r2SCAN+rVV10 with HSE06 band edges gives a N-for-S substitution in tetragonal GeS2 in No. 137 (growth conditions most conducive to defect formation) a formation energy E_f of the defect with charge +1 for a Fermi level at the top of the valence band of 2.08 eV, a formation energy E_f of the defect with charge 0 for a Fermi level at the top of the valence band of 2.79 eV and a formation energy E_f of the defect with charge -1 for a Fermi level at the top of the valence band of 3.76 eV.
r2SCAN+rVV10 with HSE06 band edges gives a Te-for-Sb substitution in monoclinic Sb2S3 in No. 12 (most favourable growth environment for this defect, position 4i, (x, y, z) = (0.01, 0, 0.29)) a formation energy E_f of the defect with charge +1 for a Fermi level at the top of the valence band of -0.14 eV, a formation energy E_f of the defect with charge -1 for a Fermi level at the top of the valence band of 1.86 eV, a formation energy E_f of the defect with charge -2 for a Fermi level at the top of the valence band of 3.23 eV and a formation energy E_f of the defect with charge -3 for a Fermi level at the top of the valence band of 4.35 eV.
r2SCAN with HSE06 band edges predicts that a native S interstitial in CuAu-ordered CuAlS2 (growth conditions most conducive to defect formation) (remark: further charges may be stable) has a formation energy E_f of the defect with charge 0 for a Fermi level at the top of the valence band of 2.56 eV, a formation energy E_f of the defect with charge -1 for a Fermi level at the top of the valence band of 4.69 eV and a formation energy E_f of the defect with charge -2 for a Fermi level at the top of the valence band of 6.66 eV.
r2SCAN+rVV10 with HSE06 band edges predicts that a N-for-Se substitution in hexagonal Rb2Se2 in No. 189 (2e site at (0, 0, 0.3), most favorable growth conditions for the defect) (remark: further charges may be stable) has a formation energy E_f of the defect with charge +1 for a Fermi level at the top of the valence band of 3.07 eV and a formation energy E_f of the defect with charge 0 for a Fermi level at the top of the valence band of 4.00 eV.
r2SCAN with HSE06 band edges predicts that a native Zn interstitial in ilmenite-type ZnTiO3 in No. 148 (growth conditions most conducive to defect formation) (remark: further charges may be stable) has a formation energy E_f of the defect with charge +2 for a Fermi level at the top of the valence band of -4.61 eV and a formation energy E_f of the defect with charge 0 for a Fermi level at the top of the valence band of 3.17 eV.
r2SCAN+rVV10 with HSE06 band edges predicts that Sr on Rb's site in Rb3Tl2I5 in C2/m (site 4i at 0.2 0 0.8, in the growth that favours it most) (remark: further charges may be stable) has a formation energy E_f of the defect with charge +1 for a Fermi level at the top of the valence band of -1.96 eV and a formation energy E_f of the defect with charge 0 for a Fermi level at the top of the valence band of 1.15 eV.
r2SCAN+rVV10 with HSE06 band edges gives a W-for-Ta substitution in monoclinic Ta2PdS6 in No. 12 (growth conditions most conducive to defect formation) a formation energy E_f of the defect with charge +1 for a Fermi level at the top of the valence band of 0.77 eV, a formation energy E_f of the defect with charge 0 for a Fermi level at the top of the valence band of 1.02 eV and a formation energy E_f of the defect with charge -1 for a Fermi level at the top of the valence band of 1.68 eV.
r2SCAN with HSE06 band edges gives interstitial H in Ba2Si5N8 in Pmn21 (in the growth that favours it most) a formation energy E_f of the defect with charge +1 for a Fermi level at the top of the valence band of -0.43 eV, a formation energy E_f of the defect with charge 0 for a Fermi level at the top of the valence band of 3.04 eV and a formation energy E_f of the defect with charge -1 for a Fermi level at the top of the valence band of 4.81 eV.
r2SCAN with HSE06 band edges predicts that a F-for-O substitution in calcite-type ScBO3 in No. 167 (growth conditions most conducive to defect formation) has a formation energy E_f of the defect with charge +1 for a Fermi level at the top of the valence band of -2.97 eV, a formation energy E_f of the defect with charge 0 for a Fermi level at the top of the valence band of 2.35 eV and a formation energy E_f of the defect with charge -1 for a Fermi level at the top of the valence band of 8.21 eV.
r2SCAN+rVV10 with HSE06 band edges predicts that the H interstitial in rhombohedral GeSb2Te4 in No. 160 (growth conditions most conducive to defect formation) (remark: further charges may be stable) has a formation energy E_f of the defect with charge +1 for a Fermi level at the top of the valence band of 1.26 eV and a formation energy E_f of the defect with charge -1 for a Fermi level at the top of the valence band of 1.92 eV.
r2SCAN+rVV10 with HSE06 band edges gives F on S's site in Pd3P2S8 in P-3m1 (site 2d at 1/3 2/3 0.6, in the growth that favours it most) a formation energy E_f of the defect with charge +1 for a Fermi level at the top of the valence band of -0.45 eV and a formation energy E_f of the defect with charge -1 for a Fermi level at the top of the valence band of 3.30 eV.
r2SCAN with HSE06 band edges gives a Ni-for-Mg substitution in chalcopyrite MgSiAs2 (growth conditions most conducive to defect formation) a formation energy E_f of the defect with charge +2 for a Fermi level at the top of the valence band of 1.52 eV, a formation energy E_f of the defect with charge +1 for a Fermi level at the top of the valence band of 1.23 eV, a formation energy E_f of the defect with charge 0 for a Fermi level at the top of the valence band of 1.31 eV, a formation energy E_f of the defect with charge -1 for a Fermi level at the top of the valence band of 2.37 eV and a formation energy E_f of the defect with charge -2 for a Fermi level at the top of the valence band of 4.37 eV.
r2SCAN+rVV10 with HSE06 band edges gives a N-for-S substitution in rhombohedral KNdS2 in No. 166 (growth conditions most conducive to defect formation) (remark: further charges may be stable) a formation energy E_f of the defect with charge +2 for a Fermi level at the top of the valence band of 0.24 eV, a formation energy E_f of the defect with charge +1 for a Fermi level at the top of the valence band of 1.16 eV, a formation energy E_f of the defect with charge 0 for a Fermi level at the top of the valence band of 2.04 eV and a formation energy E_f of the defect with charge -1 for a Fermi level at the top of the valence band of 2.97 eV.
r2SCAN with HSE06 band edges gives the S vacancy in B3 BeS (growth conditions most conducive to defect formation) a formation energy E_f of the defect with charge +2 for a Fermi level at the top of the valence band of -1.48 eV, a formation energy E_f of the defect with charge +1 for a Fermi level at the top of the valence band of 0.63 eV, a formation energy E_f of the defect with charge 0 for a Fermi level at the top of the valence band of 2.95 eV, a formation energy E_f of the defect with charge -1 for a Fermi level at the top of the valence band of 7.40 eV and a formation energy E_f of the defect with charge -2 for a Fermi level at the top of the valence band of 12.04 eV.
r2SCAN with HSE06 band edges gives a N-for-O substitution in ordered Hf0.5Zr0.5O2 in No. 2 (most favourable growth environment for this defect, position 2i, (x, y, z) = (0.43, 0.17, 0.34)) (remark: further charges may be stable) a formation energy E_f of the defect with charge +3 for a Fermi level at the top of the valence band of -2.31 eV, a formation energy E_f of the defect with charge 0 for a Fermi level at the top of the valence band of 2.24 eV and a formation energy E_f of the defect with charge -1 for a Fermi level at the top of the valence band of 4.28 eV.
r2SCAN+rVV10 with HSE06 band edges predicts that the S vacancy in monoclinic Bi2AsS2 in No. 12 (most favourable growth environment for this defect, position 4i, (x, y, z) = (0.33, 0, 0.42)) has a formation energy E_f of the defect with charge +2 for a Fermi level at the top of the valence band of 0.98 eV, a formation energy E_f of the defect with charge +1 for a Fermi level at the top of the valence band of 1.13 eV and a formation energy E_f of the defect with charge 0 for a Fermi level at the top of the valence band of 0.88 eV.
r2SCAN with HSE06 band edges gives a Pm-for-Ga substitution in trigonal ordered Ga0.5Al0.5N in No. 156 (growth conditions most conducive to defect formation) a formation energy E_f of the defect with charge +1 for a Fermi level at the top of the valence band of 2.16 eV and a formation energy E_f of the defect with charge 0 for a Fermi level at the top of the valence band of 2.46 eV.
r2SCAN+rVV10 with HSE06 band edges gives a Mg-for-Pr substitution in triclinic Rb3Pr3P4S16 in No. 2 (most favourable growth environment for this defect, position 2i, (x, y, z) = (0.25, 0.47, 1.0)) (remark: further charges may be stable) a formation energy E_f of the defect with charge +1 for a Fermi level at the top of the valence band of 1.53 eV, a formation energy E_f of the defect with charge 0 for a Fermi level at the top of the valence band of 0.75 eV and a formation energy E_f of the defect with charge -1 for a Fermi level at the top of the valence band of 1.50 eV.
r2SCAN with HSE06 band edges predicts that a Ni-for-Zn substitution in cubic ZnIn2S4 (growth conditions most conducive to defect formation) has a formation energy E_f of the defect with charge +4 for a Fermi level at the top of the valence band of -0.33 eV, a formation energy E_f of the defect with charge +3 for a Fermi level at the top of the valence band of -0.34 eV, a formation energy E_f of the defect with charge +2 for a Fermi level at the top of the valence band of 0.14 eV, a formation energy E_f of the defect with charge +1 for a Fermi level at the top of the valence band of -0.11 eV, a formation energy E_f of the defect with charge 0 for a Fermi level at the top of the valence band of 0.44 eV and a formation energy E_f of the defect with charge -1 for a Fermi level at the top of the valence band of 2.33 eV.
r2SCAN+rVV10 with HSE06 band edges gives a Mg-for-La substitution in hexagonal La3CuSiSe7 in No. 173 (growth conditions most conducive to defect formation) (remark: further charges may be stable) a formation energy E_f of the defect with charge 0 for a Fermi level at the top of the valence band of 1.46 eV and a formation energy E_f of the defect with charge -1 for a Fermi level at the top of the valence band of 1.88 eV.
r2SCAN+rVV10 with HSE06 band edges predicts that a native Hg interstitial in orthorhombic Hg2BeTe3 in No. 36 (growth conditions most conducive to defect formation) has a formation energy E_f of the defect with charge +2 for a Fermi level at the top of the valence band of 0.85 eV, a formation energy E_f of the defect with charge 0 for a Fermi level at the top of the valence band of 1.56 eV, a formation energy E_f of the defect with charge -1 for a Fermi level at the top of the valence band of 3.33 eV and a formation energy E_f of the defect with charge -2 for a Fermi level at the top of the valence band of 4.43 eV.
r2SCAN with HSE06 band edges gives a F-for-S substitution in orthorhombic HgBeS2 in No. 33 (4a site, fractional coordinates 0.11, 0.16, 0.6, growth limit where the defect forms most readily) a formation energy E_f of the defect with charge +1 for a Fermi level at the top of the valence band of 0.00 eV, a formation energy E_f of the defect with charge -1 for a Fermi level at the top of the valence band of 3.29 eV, a formation energy E_f of the defect with charge -2 for a Fermi level at the top of the valence band of 6.18 eV and a formation energy E_f of the defect with charge -3 for a Fermi level at the top of the valence band of 9.13 eV.
r2SCAN+rVV10 with HSE06 band edges gives a F-for-Te substitution in orthorhombic BaCuScTe2Se in No. 63 (growth conditions most conducive to defect formation) a formation energy E_f of the defect with charge +1 for a Fermi level at the top of the valence band of 1.30 eV, a formation energy E_f of the defect with charge 0 for a Fermi level at the top of the valence band of 2.29 eV and a formation energy E_f of the defect with charge -1 for a Fermi level at the top of the valence band of 4.04 eV.
r2SCAN with HSE06 band edges gives the Ba vacancy in rhombohedral Ba2NH in No. 166 (growth conditions most conducive to defect formation) a formation energy E_f of the defect with charge +4 for a Fermi level at the top of the valence band of -1.49 eV, a formation energy E_f of the defect with charge +3 for a Fermi level at the top of the valence band of -0.68 eV, a formation energy E_f of the defect with charge +2 for a Fermi level at the top of the valence band of 0.00 eV, a formation energy E_f of the defect with charge +1 for a Fermi level at the top of the valence band of 0.87 eV, a formation energy E_f of the defect with charge 0 for a Fermi level at the top of the valence band of 1.06 eV and a formation energy E_f of the defect with charge -2 for a Fermi level at the top of the valence band of 4.30 eV.
r2SCAN+rVV10 with HSE06 band edges gives a Cr-for-Mg substitution in orthorhombic Ca2MgAs2 in No. 36 (growth conditions most conducive to defect formation) a formation energy E_f of the defect with charge +3 for a Fermi level at the top of the valence band of 0.56 eV, a formation energy E_f of the defect with charge +2 for a Fermi level at the top of the valence band of 0.01 eV, a formation energy E_f of the defect with charge +1 for a Fermi level at the top of the valence band of 0.08 eV, a formation energy E_f of the defect with charge 0 for a Fermi level at the top of the valence band of 0.55 eV and a formation energy E_f of the defect with charge -1 for a Fermi level at the top of the valence band of 1.51 eV.
r2SCAN with HSE06 band edges gives a Li-for-Cd substitution in tetragonal ordered Cd0.5Zn0.5S in No. 115 (growth conditions most conducive to defect formation) a formation energy E_f of the defect with charge +1 for a Fermi level at the top of the valence band of 0.98 eV, a formation energy E_f of the defect with charge 0 for a Fermi level at the top of the valence band of 1.08 eV and a formation energy E_f of the defect with charge -1 for a Fermi level at the top of the valence band of 1.39 eV.
r2SCAN+rVV10 with HSE06 band edges gives a Mg-for-In substitution in monoclinic BiIn3Te6 in No. 11 (2e site at (0.46, 0.25, 0.66), most favorable growth conditions for the defect) (remark: further charges may be stable) a formation energy E_f of the defect with charge -1 for a Fermi level at the top of the valence band of 0.17 eV.
r2SCAN with HSE06 band edges predicts that V on Co's site in YCoO3 in Pnma (in equilibrium with the phases into which the crystal would decompose) has a formation energy E_f of the defect with charge +2 for a Fermi level at the top of the valence band of -2.44 eV, a formation energy E_f of the defect with charge +1 for a Fermi level at the top of the valence band of -0.77 eV, a formation energy E_f of the defect with charge 0 for a Fermi level at the top of the valence band of 1.53 eV and a formation energy E_f of the defect with charge -1 for a Fermi level at the top of the valence band of 4.14 eV.
r2SCAN+rVV10 with HSE06 band edges gives the As vacancy in monoclinic SbAs3Se6 in No. 11 (2e site at (0.59, 0.25, 0.63), most favorable growth conditions for the defect) a formation energy E_f of the defect with charge +1 for a Fermi level at the top of the valence band of 0.30 eV, a formation energy E_f of the defect with charge -1 for a Fermi level at the top of the valence band of 1.16 eV and a formation energy E_f of the defect with charge -3 for a Fermi level at the top of the valence band of 1.58 eV.
r2SCAN+rVV10 with HSE06 band edges predicts that the O vacancy in tetragonal PrOBr in No. 129 (growth conditions most conducive to defect formation) (remark: further charges may be stable) has a formation energy E_f of the defect with charge +2 for a Fermi level at the top of the valence band of -6.26 eV, a formation energy E_f of the defect with charge +1 for a Fermi level at the top of the valence band of -3.66 eV and a formation energy E_f of the defect with charge 0 for a Fermi level at the top of the valence band of -0.01 eV.
r2SCAN with HSE06 band edges predicts that Nb on W's site in Mg3WN4 in Pmn21 (in the growth that favours it most) has a formation energy E_f of the defect with charge 0 for a Fermi level at the top of the valence band of 2.24 eV and a formation energy E_f of the defect with charge -1 for a Fermi level at the top of the valence band of 3.23 eV.
r2SCAN+rVV10 with HSE06 band edges gives Se vacancy in Sn3TeSe8 in R-3m (site 18h at 0.16 0.84 0.08, in the growth that favours it most) (remark: further charges may be stable) a formation energy E_f of the defect with charge +2 for a Fermi level at the top of the valence band of 0.67 eV, a formation energy E_f of the defect with charge +1 for a Fermi level at the top of the valence band of 0.93 eV and a formation energy E_f of the defect with charge 0 for a Fermi level at the top of the valence band of 1.22 eV.